crystal	symmetry	case	functional	remark	result
FePd3	I4/mmm	-	EAM (force field)	-	minimum optical phonon frequency ω_min at the Γ point (imaginary modes negative) 137.7 1/cm
Mg₆Bi₂AsN	Fm3̄m	mobile electrons	r²SCAN + spin-orbit coupling	The undoped crystal's own electrons and holes change the coefficient by 10 μV/K or more up to 10¹⁸ per cm³ at 900 K, and the second set's often at heavier doping and lower temperature too. Those values hang on the gap, and on giving electrons and holes the same relaxation time. r2SCAN usually makes a gap too narrow. HSE06 gives these bands a gap of 0.39 eV	max. power factor/τ (Seebeck magnitude ≥ 100 μV/K, T = 300 K) 0.64 ×10¹⁰ W/(m K² s)
Ba2TeSe2	I4/mmm	Ba vacancy, in the growth that favours it most	r²SCAN+rVV10 with HSE06 band edges	-	defect formation energy at mid-gap 0.42 eV
Cs₃CaF₇	Cm	-	DFT-r2SCAN	-	computed smallest direct band-gap energy E_g,dir 1.15 eV
ZnSiAs₂	R3m	-	DFT-r2SCAN	-	Si–As nearest-neighbor distance 2.28 angstrom; Zn–As nearest-neighbor distance 2.37 angstrom
ScHf₃N₅	P1̄	-	r²SCAN+rVV10	-	cell volume per atom 12.7 Å³/atom
PbWO4	I41/amd	-	DFT-PBEsol	-	m_e* 0.89 m_0
C₁₈H₁₇F₃N₂	P1̄	-	r²SCAN + spin-orbit coupling	-	magnitude of the valence-band spin splitting 0.00 meV; valence-band spin-splitting coefficient α 0.00 eV Å; spin splitting of the conduction band 0.00 meV; k-linear conduction-band spin-splitting coefficient 0.00 eV Å